Calculated properties

According to HSE06+D3(BJ), neutral antisite tantalum on the platinum sublattice (TaPt) (next to 3 S and 3 Se) in TaPt₂S₂Se₄ (P3m1, No. 156) (36-atom cell) has a density of states within about 0.4 eV of the Fermi level of 0.290 states/eV per atom.
According to optB88-vdW, Ti3MoSi4C8 (R3m) (at 3 GPa) has a density of states within about 0.4 eV of the Fermi level of 0.239 states/eV per atom.